{"formula": "CuRhI6", "sg": "C2/m, #12", "xc": "PBEsol+DMFT", "electronic heat capacity coefficient γ [mJ/(mol K²)]": 12.648}
{"formula": "Ba3MnN3", "sg": "P63/m", "case": "(0001) surface, 5.4 Å film", "xc": "PBEsol+DMFT", "electronic heat capacity coefficient γ [mJ/(mol K²)]": 29.848}
{"formula": "W2MoCrN4", "sg": "P-6m2, #187", "xc": "PBEsol+DMFT", "electronic heat capacity coefficient γ [mJ/(mol K²)]": 15.320}
{"formula": "MoVTe4", "sg": "P-3m1, #164", "xc": "PBEsol+DMFT", "electronic heat capacity coefficient γ [mJ/(mol K²)]": 19.824}
{"formula": "HfCuIr2Co2Al2", "sg": "P-4m2, #115", "xc": "PBEsol+DMFT", "electronic heat capacity coefficient γ [mJ/(mol K²)]": 8.968}
{"formula": "Fe3Al2Sn", "sg": "P-3m1, #164", "xc": "PBEsol+DMFT", "electronic heat capacity coefficient γ [mJ/(mol K²)]": 31.146}
{"formula": "(1 1 0)-oriented Co4PtAl5 surface", "sg": "P4/mmm, #123", "case": "5.9 Å film", "xc": "PBEsol+DMFT", "electronic heat capacity coefficient γ [mJ/(mol K²)]": 40.30}
{"formula": "Ti2GaN", "sg": "P6_3/mmc, #194", "case": "+0.75% uniaxial strain along [0001]", "xc": "PBEsol+DMFT", "electronic heat capacity coefficient γ [mJ/(mol K²)]": 4.900}
{"formula": "Nb3SnGe5", "sg": "C2", "xc": "PBEsol+DMFT", "electronic heat capacity coefficient γ [mJ/(mol K²)]": 12.744}
{"formula": "CoNi3Cu2", "sg": "Pmn21", "xc": "PBEsol+DMFT", "electronic heat capacity coefficient γ [mJ/(mol K²)]": 108.30}
{"formula": "TiCr2", "sg": "Fd-3m, #227", "case": "+1.2% uniaxial strain along [111]", "xc": "PBEsol+DMFT", "electronic heat capacity coefficient γ [mJ/(mol K²)]": 4.497}
{"formula": "YRh2P2", "sg": "P4/nmm", "xc": "PBEsol+DMFT", "electronic heat capacity coefficient γ [mJ/(mol K²)]": 6.225}
{"formula": "Ti4IrZn3", "sg": "P4/mmm, #123", "xc": "PBEsol+DMFT", "electronic heat capacity coefficient γ [mJ/(mol K²)]": 18.648}
{"formula": "(0 0 1)-oriented ZrNbSb surface", "sg": "I4/mmm, #139", "case": "7.4 Å film", "xc": "PBEsol+DMFT", "electronic heat capacity coefficient γ [mJ/(mol K²)]": 4.713}
{"formula": "Hf2CoN", "sg": "Cmcm, #63", "xc": "PBEsol+DMFT", "electronic heat capacity coefficient γ [mJ/(mol K²)]": 7.960}
{"formula": "TiCuSb", "sg": "I4/mmm, #139", "xc": "PBEsol+DMFT", "electronic heat capacity coefficient γ [mJ/(mol K²)]": 4.611}
{"formula": "diiron boride (Fe2B)", "sg": "I4/mcm, #140", "case": "+2.4% biaxial strain in the (001) plane, other dimensions held", "xc": "PBEsol+DMFT", "electronic heat capacity coefficient γ [mJ/(mol K²)]": 46.44, "measured": "unstrained Fe2B (I4/mcm): Sommerfeld coefficient = 10.641 mJ/(mol K²)"}
{"formula": "(1 0 0)-oriented HfFeP surface", "sg": "Pnma, #62", "case": "9.3 Å film", "xc": "PBEsol+DMFT", "electronic heat capacity coefficient γ [mJ/(mol K²)]": 6.606}
{"formula": "Zr2Ni2GeSi", "sg": "P4mm, #99", "case": "on the lattice of Nb2Ni2GeSi", "xc": "PBEsol+DMFT", "electronic heat capacity coefficient γ [mJ/(mol K²)]": 12.246}
{"formula": "ScTiAg4", "sg": "P4/mmm, #123", "xc": "PBEsol+DMFT", "electronic heat capacity coefficient γ [mJ/(mol K²)]": 19.440}
{"formula": "Mn2B", "sg": "I4/mcm", "xc": "PBEsol+DMFT", "electronic heat capacity coefficient γ [mJ/(mol K²)]": 7.332, "measured": "Mn2B (phase not stated): Sommerfeld coefficient = 13.761 mJ/(mol K²)"}
{"formula": "VSn4S8Se2", "sg": "P3m1, #156", "xc": "PBEsol+DMFT", "electronic heat capacity coefficient γ [mJ/(mol K²)]": 61.80}
{"formula": "CaTiNi2", "sg": "P4/mmm, #123", "xc": "PBEsol+DMFT", "electronic heat capacity coefficient γ [mJ/(mol K²)]": 8.164}
{"formula": "B20 chromium monogermanide (CrGe)", "case": "+1.5% uniaxial strain along [111]", "xc": "PBEsol+DMFT", "electronic heat capacity coefficient γ [mJ/(mol K²)]": 13.538}
{"formula": "SrRhGa", "sg": "P4/nmm", "case": "-0.75% biaxial strain in the (001) plane", "xc": "PBEsol+DMFT", "electronic heat capacity coefficient γ [mJ/(mol K²)]": 2.106}
{"formula": "YNiLiSi2", "sg": "I-4m2, #119", "xc": "PBEsol+DMFT", "electronic heat capacity coefficient γ [mJ/(mol K²)]": 5.070}
{"formula": "ZrNb2AlC2", "sg": "P63/mmc", "xc": "PBEsol+DMFT", "electronic heat capacity coefficient γ [mJ/(mol K²)]": 4.014}
{"formula": "VI5", "sg": "P-1, #2", "case": "at 6 GPa", "xc": "PBEsol+DMFT", "electronic heat capacity coefficient γ [mJ/(mol K²)]": 22.068}
{"formula": "Ir12Co2Ni", "sg": "I4/m, #87", "case": "+1.6% biaxial strain in the (001) plane", "xc": "PBEsol+DMFT", "electronic heat capacity coefficient γ [mJ/(mol K²)]": 60.03}
{"formula": "Ni4Al", "sg": "Imma", "case": "(001) surface, 11.9 Å film", "xc": "PBEsol+DMFT", "electronic heat capacity coefficient γ [mJ/(mol K²)]": 37.440}
{"formula": "Mg4NiPtS8", "sg": "C2/m, #12", "case": "-0.8% uniaxial strain along [100]", "xc": "PBEsol+DMFT", "electronic heat capacity coefficient γ [mJ/(mol K²)]": 9.14}
{"formula": "Ni4GeSi", "sg": "P4/mmm", "xc": "PBEsol+DMFT", "electronic heat capacity coefficient γ [mJ/(mol K²)]": 6.564}